We ran DFT-PBEsol on In6Mg5Sr [Cmmm] and found that its cell volume is 575.2 Å³ and its number of atoms in the cell is 24.
When Ti8O13 [R-3] is calculated with r²SCAN+U, the unit cell volume (hexagonal axes, 63 atoms) is 759.2 Å³.
When Ti6Si2CN2 [C2] is calculated with DFT-r2SCAN, the unit cell volume is 288.8 Å³ and the number of atoms in the cell is 22.
We ran r²SCAN+rVV10 on Mn3PSe8 [R-3m] and found that its volume of the conventional unit cell (hexagonal axes) is 772.2 Å³, its number of atoms in the cell is 36 and its volume per atom is 21.45 Å³.
We ran RPBE on bcc Au and found that its volume of the unit cell (2 atoms) is 37.49 Å³.
We ran DFT-PBE on MnCoPdNi [Pmmm] and found that its unit-cell volume is 50.88 Å³ and its number of atoms in the cell is 4.
We ran DFT-PBEsol on Ag [Fm-3m] and found that its cell volume V is 66.56 Å³ and its number of atoms in the cell is 4.
We ran DFT-PBEsol on Al3Zn4Rh4Ir4Ge [P-42m] and found that its cell volume is 212.2 Å³, its number of atoms in the cell is 16 and its volume per atom is 13.26 Å³.
When Y3NbO7 [Cmmm] is calculated with DFT-PBE, the volume of the conventional unit cell is 300.3 Å³ and the number of formula units Z is 2.
When Ag2HgGeS4 [Pc] is calculated with r²SCAN+rVV10, the unit-cell volume (Z = 2) is 364.0 Å³.
When Rh2ZrHf [Cmcm] is calculated with DFT-r2SCAN, the unit-cell volume (16 atoms) is 285.1 Å³.
We ran PET-MAD-S 1.6 (machine-learned potential) on α-CsPbI3 [Pm-3m] and found that its unit cell volume is 255.7 Å³, its number of formula units Z is 1 and its volume per atom is 51.14 Å³.
We ran DFT-PBE on wurtzite CdS [P63mc] and found that its cell volume V is 103.7 Å³ and its number of formula units Z is 2.
We ran Stillinger-Weber (force field) on Hg5Se3Te2 [Imm2] and found that its unit-cell volume is 605.4 Å³ and its number of atoms in the cell is 20.
When GaAgPd4P [P4/mmm] is calculated with DFT-r2SCAN, the unit cell volume is 106.2 Å³, the number of atoms in the cell is 7 and the volume per atom is 15.17 Å³.
When MoMg2O5 [P-1] is calculated with DFT-r2SCAN, the cell volume (16 atoms) is 171.0 Å³ and the volume per atom is 10.69 Å³.